LiPoO₂Br (P2₁/m) by DFT-r2SCAN -> 6p orbital population per Po atom (occupied states) 1.8, VBM-referenced center of mass of the occupied Po 6p partial DOS -3.93 eV, 2p orbital population per O atom (occupied states) 5.0, VBM-referenced center of mass of the occupied O 2p partial DOS -2.21 eV, 4p orbital population per Br atom (occupied states) 5.6, VBM-referenced center of mass of the occupied Br 4p partial DOS -0.97 eV
PbFeGe₃O₇(OH)₂·H₂O (P2₁/m) by r2SCAN+U shifted to the HSE06 gap -> direct-transition absorption onset at α = 1 × 10⁴ cm⁻¹ 4.19 eV, computed absorption onset relative to the band gap 1.02 eV, direct-transition absorption onset at α = 10 × 10⁴ cm⁻¹ 5.10 eV, linear absorption coefficient (direct transitions, 589 nm) 0.00 per μm, ideal solar cell efficiency for a 0.5 μm thick absorber with direct absorption only 0.4 %